First-principles data

1. KRbTiF4Cl2 (Cm): SevenNet-0+D3(BJ) (machine-learned potential) volume of the unit cell 362.0 Å³, number of atoms in the cell 18
2. Hf2NbMn3 (P4/mmm): PET-OMat-S (machine-learned potential) unit cell volume 92.09 Å³, number of atoms in the cell 6, volume per atom 15.35 Å³
3. Na3TeO4Cl (P-43m): DFT (PBEsol) cell volume V (9 atoms) 159.2 Å³
4. MoFe4Sb4 (I4/m): r2SCAN meta-GGA unit cell volume 350.6 Å³, number of formula units Z 2
5. Hf2AlSbTe2 (P-4m2): r2SCAN+rVV10 unit-cell volume (6 atoms) 134.9 Å³, volume per atom 22.49 Å³
6. ordered Hf0.5Ti0.5Si (C2): HSE06 hybrid DFT unit-cell volume 126.7 Å³, number of atoms in the cell 8
7. GeSi4C5 (R3m): SevenNet-0 (machine-learned potential) volume of the conventional unit cell (hexagonal axes) 325.0 Å³, number of formula units Z 3
8. GeTi3O8 (Immm): WC unit cell volume (Z = 2) 246.0 Å³